Computed values

hexagonal V2NAs (P6_3/mmc, no. 194)
functional: PET-OMat-S (machine-learned potential)
mean atomic volume: 12 Å3/atom